formula  symmetry  case  method  strain energy per atom [meV per atom]  stress along the uniaxial loading direction (positive for tension) [GPa]
3C-silicon carbide  F-43m, No. 216  -3% strain applied along the [001] axis  Tersoff (force field)  8.854  -8.962
AlBN<sub>2</sub>  R3m, No. 160  -1% strain applied along the [0001] axis  GGA-PBEsol  1.702  -6.473